{"compound": "Sr2SnO(PO4)2", "space_group": "C2/c, #15", "method": "r2SCAN meta-GGA", "50 K vibrational entropy [J/(mol K)]": 21, "100 K vibrational entropy [J/(mol K)]": 74, "200 K vibrational entropy [J/(mol K)]": 179, "298 K vibrational entropy [J/(mol K)]": 266, "600 K vibrational entropy [J/(mol K)]": 459, "1000 K vibrational entropy [J/(mol K)]": 624}
{"compound": "D022 VPt3", "space_group": "I4/mmm", "system": "-2.4% biaxial strain in the (001) plane", "method": "PBEsol+DMFT", "γ [mJ/(mol K²)]": 16.024}
{"compound": "TaNi2Ir", "space_group": "Cmcm, #63", "method": "r2SCAN meta-GGA", "hull distance [meV/atom]": 0.0, "atomization energy per atom [eV atom⁻¹]": 6.59, "electronic DOS g(EF) [per eV per atom]": 0.28, "unrenormalised electronic heat capacity coefficient [mJ/(mol K²)]": 2.64, "theoretical density [g/cc]": 15.65, "formation enthalpy with spin-orbit coupling [eV atom⁻¹]": -0.500}
{"compound": "ZrCoNiZn", "space_group": "F222, #22", "method": "PBEsol+DMFT", "γ [mJ/(mol K²)]": 9.040}